Simulation summary

compound; symmetry; theory; distance to the next valence band [eV]
CaP2N4; Cc, no. 9; r2SCAN; 0.59
C13H13AgN4O3S; P-1, no. 2; r2SCAN+rVV10; 0.14
TiPtSi; F-43m, no. 216; r2SCAN; 0.00
Ag2TiSiO5; P4/nmm, no. 129; r2SCAN; 0.37
Rb2AsHCl6; Cm; r2SCAN+rVV10; 0.86
CsLiOsH6; Cm, no. 8; r2SCAN; 0.17
YAu3F12; R-3c; r2SCAN; 0.00
TaSbO4; Pc; r2SCAN; 0.72
C13H10Cl2O3S; P-1, no. 2; r2SCAN+rVV10; 0.00
ordered Ba0.5Sr0.5S; P4/mmm, no. 123; r2SCAN+rVV10; 0.00
Ba5PbS6; C2/m, no. 12; r2SCAN+rVV10; 0.16
NaCuCdS2; P3m1; r2SCAN; 0.00
CsLi2SeBr; I4mm; r2SCAN+rVV10; 0.00
C9H10O4; P-1, no. 2; r2SCAN+rVV10; 0.02
Sr5CaS6; C2/m, no. 12; r2SCAN+rVV10; 0.00
CaPb2(BO3)2; C2/m, no. 12; r2SCAN; 0.09
K2Pd(OH)6; R-3, no. 148; r2SCAN; 0.07
FrAuS2; Cmcm, no. 63; r2SCAN+rVV10; 0.02
CaZn3F8; Cm, no. 8; r2SCAN; 0.04
Rb2LiCl3; Cmcm; r2SCAN+rVV10; 0.00
NaBaB9O15; R3c, no. 161; r2SCAN; 0.00
C20S2F14; C2/m, no. 12; r2SCAN+rVV10; 0.51
BaCuScSeS2; Cmcm, no. 63; r2SCAN; 0.06
FrPaF6; R-3, no. 148; r2SCAN; 0.17
phase II Na2SO4; -; r2SCAN; 0.00
Rb2PbHgCl6; R-3; r2SCAN+rVV10; 0.92
Cs2U3O8(TeO3)2; P-1, no. 2; r2SCAN; 0.30
C24H26Cl14N4Si; C2/m; r2SCAN+rVV10; 0.07
α-NH4B5O6(OH)4·2H2O; -; r2SCAN+rVV10; 0.00
Hg4CdAs2I4; P21, no. 4; r2SCAN+rVV10; 0.00
La2HfN2S2; I4/mmm, no. 139; r2SCAN; 0.00
LiTlPdO4; Imma, no. 74; r2SCAN; 0.12